Nb8Te3S [I4mm] by HSE06+D3(BJ) => theoretical Eg 0.00 eV